Calculations on the InAsP (P content 31.25%)/InAsP (P content 50%) heterojunction, pseudomorphic on InAs<sub>0.5</sub>P<sub>0.5</sub>(001) with HSE06 with spin–orbit coupling yield a conduction band discontinuity ΔE<sub>c</sub> (positive if higher in the second layer) of 0.0863 eV, a valence band discontinuity ΔE<sub>v</sub> (positive if higher in the first layer) of 0.116 eV, a calculated bandgap of the first layer of 0.611 eV and a calculated bandgap of the second layer of 0.814 eV. Calculations on Co<sub>2</sub>GeO<sub>4</sub> (space group R-3m, No. 166) with r2SCAN+U yield a highest lattice vibrational frequency of 764 cm⁻¹, a phonon band centre of 368 cm⁻¹, an equivalent Debye temperature for the first phonon frequency moment of 707 K, a widest gap in the phonon density of states of 137 cm⁻¹, a zero-point energy (ZPE) of 68.5 meV/atom and a specific isochoric heat capacity c<sub>v</sub> at T = 298 K of 0.520 J/g·K. With r2SCAN, we obtain for aluminum tungsten selenide (AlW<sub>4</sub>Se<sub>8</sub>) (space group F-43m, No. 216) a magnitude of m<sub>s</sub>(W) with SOC of 0.14 μB and a net spin moment with SOC of 0.89 μB per formula unit. With r2SCAN+rVV10 with dielectric-dependent hybrid r2SCAN band edges, we obtain for a tetragonal zinc germanium arsenide (100)/tetragonal Ga<sub>2</sub>AsP(001) [zincblende (100)] junction, coincidence cell 3 (remark: not checked against measurements) a valence band discontinuity ΔE<sub>v</sub> (positive if higher in the film) of 0.35 eV and a conduction band discontinuity ΔE<sub>c</sub> (positive if higher in the film) of -0.52 eV. Calculations on BaCu2Ga (space group P63/mmc) with r2SCAN yield a volume of 22.5 Å3/atom. With PET-OMat-S (machine-learned potential), we obtain for barium nickel copper silicide (BaNiCuSi) (space group P6<sub>3</sub>mc, No. 186) a lowest optical-branch frequency at the BZ center (negative for an imaginary mode) of 35.50 cm⁻¹. Calculations on the Sc<sub>5</sub>Si<sub>3</sub>/silicon(110) contact, with Ca segregated at the interface with r2SCAN yield an interfacial energy of 0.38 J/m^2. With PBEsol+DMFT, we obtain for PdSn3P4 (space group Fmm2) a largest paramagnetic-state d-shell local moment at long times of 0.000 μB, a highest instantaneous on-site magnetic moment of the d electrons of 0.713 μB and a quasiparticle mass enhancement factor m*/m<sub>b</sub> of 1.012. Calculations on YSc<sub>3</sub>Ni<sub>4</sub> intermetallic (space group R-3m, No. 166) with r2SCAN yield an imaginary part of the interband dielectric function at 0.5 eV of 71, an imaginary part of the interband dielectric function at 0.75 eV of 29, an imaginary part of the interband dielectric function at 1 eV of 23, an imaginary part of the interband dielectric function at 1.25 eV of 15, an imaginary part of the interband dielectric function at 1.5 eV of 10 and an imaginary part of the interband dielectric function at 2 eV of 8.2. With r2SCAN, we obtain for Al<sub>3</sub>K<sub>4</sub>O<sub>12</sub>Si<sub>3</sub> (space group P-43n, No. 218) (T = 600 K) (remark: metallic, and in good metals electrons carry most of the heat; the lattice part leaves out scattering by electrons, so may be too high) a κ<sub>ph</sub> of 1.4 W m⁻¹ K⁻¹, an isotope-pure lattice thermal conductivity (LTC) of 1.4 W m⁻¹ K⁻¹, a κ<sub>lat</sub> (grain size 100 nm) of 1.3 W m⁻¹ K⁻¹, a lattice heat diffusivity of 0.70 mm²/s, a C<sub>V</sub> of 2.02 MJ/(m³ K) and a heat-capacity-weighted anharmonic linewidth-to-frequency ratio in percent of 7.0. With r2SCAN+U shifted to the HSE06 gap, we obtain for CeKMnO<sub>6</sub>W (space group R3m, No. 160) an ordinary refractive index at 589 nm of 2.20 and a refractive index along the c axis at 589 nm of 2.25. With PBEsol, we obtain for In<sub>3</sub>LiP<sub>2</sub>Se<sub>2</sub> (space group P-4m2, No. 115) a formation enthalpy of -0.52 eV atom⁻¹. With r2SCAN, we obtain for Mn<sub>2</sub>Co<sub>2</sub>Al<sub>7</sub> intermetallic (space group C2/m, No. 12) (+1% equibiaxial strain in (001)) a volume of 13.8 Å3/atom. With full matrix elements in PBEsol, on HSE06's bands, we obtain for P<sub>2</sub>S<sub>6</sub>Sn (space group R3, No. 146) (remark: not converged) a hole mobility μ<sub>h</sub> (full matrix elements) of 14 cm²/(V s). Calculations on As<sub>2</sub>SiSn (space group P2/m, No. 10) with r2SCAN yield a total (electronic + ionic) dielectric constant of 8.4. With r2SCAN, we obtain for 5H-AlCaSi a calcium 3d density of states at the Fermi energy per eV per calcium atom of 0.51, an aluminum 3p density of states at the Fermi energy per eV per aluminum atom of 0.23 and a silicon 3p density of states at the Fermi energy per eV per silicon atom of 0.17.